Calculated properties

1. Li5InAs2Te (space group I-4m2): r²SCANh cell volume V (18 atoms) 369.5 Å³, volume per atom 20.53 Å³
2. monoclinic Au2Ba4AsP (space group P2/m): GGA-PBEsol cell volume V (8 atoms) 282.1 Å³
3. cubic ordered Hf0.25Ti0.75N (space group Pm-3m): r²SCAN cell volume V (8 atoms) 80.96 Å³
4. orthorhombic CdAl5Mn (space group Ama2): r²SCAN cell volume V 446.2 Å³, number of formula units Z 4, volume per atom 15.94 Å³
5. tetragonal Ag2Y (space group I4/mmm): LAK cell volume V 138.1 Å³, number of atoms in the cell 6, volume per atom 23.01 Å³
6. cubic In3Lu (space group Pm-3m): GGA-PBEsol cell volume V 92.60 Å³, number of atoms in the cell 4
7. monoclinic RuAsTe (space group P2_1/c): r²SCAN cell volume V (Z = 4) 238.8 Å³, volume per atom 19.90 Å³
8. rhombohedral In2BaP2 (space group R-3m): r²SCAN+rVV10 cell volume V (hexagonal axes) 416.2 Å³, number of formula units Z 3, volume per atom 27.75 Å³
9. orthorhombic GeAs2Te5 (space group Pnma): GGA-PBEsol cell volume V 1171 Å³, number of atoms in the cell 32, volume per atom 36.59 Å³
10. HfZrSe4 (space group I-4m2): GGA-PBE cell volume V 325.1 Å³, number of formula units Z 2, volume per atom 27.09 Å³
11. rhombohedral CuPt3Ge6 (space group R-3m): r²SCAN cell volume V (hexagonal axes) 526.0 Å³, number of formula units Z 3
12. wurtzite MgS (space group P63mc): PET-OMat-S+D3(BJ) (machine-learned potential) cell volume V 88.94 Å³, number of formula units Z 2, volume per atom 22.23 Å³
13. TiV5C3 (space group C2/m): r²SCAN cell volume V 408.2 Å³, number of atoms in the cell 36
14. CsCl-type RhGd: vdW-DF3-opt2 cell volume V (2 atoms) 40.36 Å³
15. monoclinic Mg3CdS2Te2 (space group Pm): B1WC cell volume V (8 atoms) 222.0 Å³
16. trigonal Ni2AlCu3 (space group P3m1): r²SCAN+rVV10 cell volume V (6 atoms) 68.81 Å³